Computed values

monoclinic BiLa6P2Se3 (C2/m, #12)
functional: r2SCAN+rVV10
C11: 156 GPa
C12: 24.5 GPa
C13: 29.3 GPa
C22: 123 GPa
C23: 67.1 GPa
C33: 114 GPa

Cs4KLiFe2F12 (R-3m)
functional: r2SCAN+U
C11: 55.2 GPa
C12: 23.3 GPa
C13: 23.7 GPa
C33: 62.6 GPa
C44: 14.4 GPa
C14: -1.5 GPa